Simulation summary

When electrons in BiInSeS2 (P21/m) is calculated with r2SCAN + SOC (remark: The undoped crystal's own electrons and holes change the coefficient by 10 μV/K or more up to 10¹⁸ per cm³ at 900 K, and the second set's often at heavier doping and lower temperature too. Those values hang on the gap, and on giving electrons and holes the same relaxation time. r2SCAN usually makes a gap too narrow. HSE06 gives these bands a gap of 1.35 eV), the 600 K Seebeck coefficient when doped to 1e+18 carriers per cubic centimeter is -528 μV K⁻¹, the 600 K Seebeck coefficient when doped to 1e+19 carriers per cubic centimeter is -332 μV K⁻¹, the 600 K Seebeck coefficient when doped to 1e+20 carriers per cubic centimeter is -159 μV K⁻¹ and the 600 K Seebeck coefficient when doped to 1e+21 carriers per cubic centimeter is -38 μV K⁻¹.
We ran HSE on lanthanum silver zinc arsenide (LaAgZnAs₂) (P3m1) and found that its cell volume per atom is 23 Å^3/atom.